Calculated properties

r2SCAN+U run on Cs3NiF7(100) slab [P4/mbm, no. 127], top layer Cs, then F finished: change in distance of the outermost Cs atoms from the slab midplane on relaxation = -0.06 Å
r2SCAN+rVV10 run on C10H24N2NiO6 [C2, no. 5] finished: energy above the convex hull = 65 meV per atom, cohesive energy (E_coh) = 4.33 eV per atom, mass density = 1.48 g cm⁻³
r2SCAN meta-GGA run on Sr2Mn2P2N [C2/m] finished: Neel temperature = 684 K, molecular-field ordering temperature = 1260 K, paramagnetic Curie–Weiss temperature = -945 K, magnon bandwidth W = 196 meV, maximum magnon velocity = 61 km/s, minimum spin-wave velocity = 28 km/s
r2SCAN+U run on Ni2Fe3W(PO4)6 [R3] finished: shear modulus = 59.1 GPa, elastic modulus (E) = 156 GPa, transverse contraction ratio = 0.32, mass density = 3.97 g cm⁻³, B = 143 GPa, universal anisotropy factor AU = 0.14
HSE06 hybrid DFT run on Si3Ge2Sn [Pmm2, no. 25], neutral Si-on-Sn antisite defect (SiSn) (site 1 of 2), 24-atom cell finished: calculated largest energy gap near the Fermi level = 0.781 eV, calculated highest occupied to lowest unoccupied eigenvalue gap = 0.781 eV
r2SCAN meta-GGA run on BaSr3Si2 [Pmc21] (remark: signs depend on the cell's orientation) finished: piezoelectric coefficient e15 = 0.27 C/m2, piezoelectric coefficient e24 = -0.07 C/m2, piezoelectric coefficient e31 = 0.05 C/m2, piezoelectric coefficient e32 = -0.20 C/m2, piezoelectric coefficient e33 = 0.23 C/m2
r2SCAN meta-GGA run on Th2Hg [I4/mcm] finished: Im ε_inter at ħω = 3 eV = 7.8, Im ε_inter at ħω = 5 eV = 5.4
r2SCAN and r2SCAN+rVV10 run on C4H12BKO12Sr [P1, no. 1] (remark: signs depend on the cell's orientation) finished: ionic Pockels coefficient r33 = -0.78 pm/V, ionic Pockels coefficient r13 = -0.40 pm/V, ionic Pockels coefficient r22 = 0.47 pm/V, ionic Pockels coefficient r43 = -0.40 pm/V, ionic Pockels coefficient r12 = -0.43 pm/V, ionic Pockels coefficient r41 = 0.15 pm/V